crystal & space group & case & theory & remark & formation energy with Fermi level in mid gap [eV] \\
\hline
GeS2 & #122 & As(Ge), at the defect's most favorable μ limit & r2SCAN with HSE06 band edges & - & 1.17 \\
TlPt2Se3 & #164 & Cl(Se), at the defect's most favorable μ limit & r2SCAN with HSE06 band edges & - & 1.33 \\
Ca3InP3 & #62 & O(P), 4c site (0.1, 0.25, 0.89), most favorable growth conditions for this defect & r2SCAN with HSE06 band edges & further charges may be stable & 1.55 \\
HgCdS2 & #33 & N(S), Wyck. 4a, frac. coords. 0.08 0.62 0.63, most defect-favoring growth limit & r2SCAN+rVV10 with HSE06 band edges & - & 4.03 \\